Computed values

r²SCAN run on Bi6O8S (space group R-3) finished: net magnetic moment = 0.00 μB per atom
r²SCAN run on La17Se24 (space group I-4) finished: net magnetic moment = 0.00 μB per atom
r²SCAN run on Ni4PtSe8 (space group C2/m) finished: net magnetic moment = 0.00 μB per atom
HSE06 run on MgZnS2 (space group R3m) finished: net magnetic moment = 0.00 μB per atom
r²SCAN run on CsCa3O (space group P4/nmm) finished: net magnetic moment = 0.00 μB per atom
r²SCAN run on LuYMgSnO6 (space group Pc) finished: net magnetic moment = 0.00 μB per atom
r²SCAN run on Cu2Mg2Hg3CdGa2Te10 (space group C2) finished: net magnetic moment = 0.00 μB per atom
LAK run on Sr2FeTaO6 (space group P4/mmm), +2% (001) biaxial strain finished: net magnetic moment = 0.50 μB per atom
r²SCAN run on BeB11C3 (space group Cm) finished: net magnetic moment = 0.00 μB per atom
r²SCAN run on Sr5As2S2 (space group R-3m) finished: net magnetic moment = 0.00 μB per atom
r²SCAN run on HfFe2SiC (space group Cmcm) finished: net magnetic moment = 0.00 μB per atom
PBEsol run on TaCo (space group Pm-3m) (remark: not the ground state) finished: net magnetic moment = 0.79 μB per atom
HSE06 run on GeCu2O4 (space group C2/c) finished: net magnetic moment = 0.00 μB per atom
HSE06 run on tetragonal arsenic pentoxide finished: net magnetic moment = 0.00 μB per atom
r²SCAN run on InHf4N3 (space group P-6m2) finished: net magnetic moment = 0.00 μB per atom
r²SCAN run on Co4Rh (space group I4/m) finished: net magnetic moment = 1.71 μB per atom